First-principles data

1. ZnSe [R3m], at T = 300 K: r²SCAN cubic anharmonic force as a percentage of the harmonic force at classical thermal displacements 22, four-phonon scattering as a percentage of all scattering of heat-carrying phonons 15, percentage contribution of tunneling to thermal conductivity 2
2. Al5P3S3 [Pmm2], at T = 600 K: r²SCAN cubic anharmonic force as a percentage of the harmonic force at classical thermal displacements 23, four-phonon scattering as a percentage of all scattering of heat-carrying phonons 19, percentage contribution of tunneling to thermal conductivity 2
3. GeS [P63mc], at T = 300 K: r²SCAN+rVV10 cubic anharmonic force as a percentage of the harmonic force at classical thermal displacements 16, four-phonon scattering as a percentage of all scattering of heat-carrying phonons 8, percentage contribution of tunneling to thermal conductivity 2
4. zircon-type ScPO4, at T = 300 K: r²SCAN cubic anharmonic force as a percentage of the harmonic force at classical thermal displacements 13, four-phonon scattering as a percentage of all scattering of heat-carrying phonons 7, percentage contribution of tunneling to thermal conductivity 4
5. NdZnSbO [P4/nmm], at T = 300 K: r²SCAN cubic anharmonic force as a percentage of the harmonic force at classical thermal displacements 20, four-phonon scattering as a percentage of all scattering of heat-carrying phonons 12, percentage contribution of tunneling to thermal conductivity 4
6. MgZnTeSe [R3m], at 300 K: r²SCAN+rVV10 cubic anharmonic force as a percentage of the harmonic force at classical thermal displacements 21, four-phonon scattering as a percentage of all scattering of heat-carrying phonons 16, percentage contribution of tunneling to thermal conductivity 1
7. Li4SrN2 [I41/amd], at 600 K: r²SCAN cubic anharmonic force as a percentage of the harmonic force at classical thermal displacements 25, four-phonon scattering as a percentage of all scattering of heat-carrying phonons 13, percentage contribution of tunneling to thermal conductivity 18
8. LuTiO3Cl [C2/m], at T = 600 K: r²SCAN cubic anharmonic force as a percentage of the harmonic force at classical thermal displacements 20, four-phonon scattering as a percentage of all scattering of heat-carrying phonons 12, percentage contribution of tunneling to thermal conductivity 26